Formula & Space group & Method & Remark & Result \\
\hline
NbVCO & R3m & MACE-MPA-0 (machine-learned potential) & doubtful: it relaxed to a cell whose proportions differ from the given one's by over 8% & unit-cell volume (hexagonal axes) 151.1 Å³; number of atoms in the cell 12; volume per atom 12.59 Å³ \\
tetragonal LiNiGaF6 & P42nm & r²SCAN+U & - & cell volume V (Z = 2) 190.1 Å³ \\
spinel GeFe2O4 & - & DFT (PBEsol) & - & unit-cell volume 580.6 Å³; number of atoms in the cell 56 \\
CsPO2 & P3121 & revM06 & - & cell volume 274.7 Å³; number of formula units Z 3; volume per atom 22.89 Å³ \\
tetragonal Cu9ZnGa2 & P4/mmm & r2SCAN meta-GGA & - & unit cell volume 144.7 Å³; number of atoms in the cell 12; volume per atom 12.06 Å³ \\
BaHg2 & P6/mmm & r2SCAN meta-GGA & - & unit cell volume 96.72 Å³; number of atoms in the cell 3 \\
RbIO3 & R3m & DFT (PBEsol) & - & conventional cell volume (hexagonal axes) 269.9 Å³; number of atoms in the cell 15; volume per atom 17.99 Å³ \\
ScGaN2 & R-3m & r2SCAN meta-GGA & - & conventional cell volume (hexagonal axes) 125.2 Å³; number of formula units Z 3 \\
rhombohedral BTO & R3m & MACE-MPA-0 (machine-learned potential) & - & volume of the conventional unit cell (hexagonal axes, Z = 3) 202.3 Å³; volume per atom 13.48 Å³ \\
MoO3-II & P21/m & r²SCAN+rVV10 & - & cell volume (Z = 2) 98.80 Å³; volume per atom 12.35 Å³ \\
monoclinic Ba2GaSe3 & C2/m & r2SCAN meta-GGA & - & unit-cell volume (24 atoms) 833.0 Å³ \\
MgPtO2 & R-3m & DFT (PBE) & - & unit-cell volume (hexagonal axes) 133.0 Å³; number of atoms in the cell 12; volume per atom 11.08 Å³ \\
zinc blende gallium nitride & - & Stillinger-Weber (force field) & - & cell volume V (Z = 4) 91.87 Å³ \\
galena (lead(II) sulfide) & Fm-3m & rev-vdW-DF2 & - & conventional cell volume (Z = 4) 212.0 Å³ \\
orthorhombic MnFe2Pt3Ni6 & Pmm2 & PET-OMat-S (machine-learned potential) & - & unit cell volume 149.7 Å³; number of formula units Z 1; volume per atom 12.48 Å³ \\
tetragonal CdAg5 & P4/mmm & DFT (PBEsol) & - & volume of the conventional unit cell 102.8 Å³; number of atoms in the cell 6 \\